Calculations on CaBe2Te3 [Cc] with HSE yield a net moment per formula unit of 0.00 μB.

Calculations on Ta$_3$BN [Cmcm, no. 63] with r²SCAN yield a net moment per formula unit of 0.00 μB.